Simulation summary

r²SCAN-L gives IrRhP2S2 (P21) a formation energy referenced to the P213 phases of IrPS and RhPS of -0.481 meV per atom.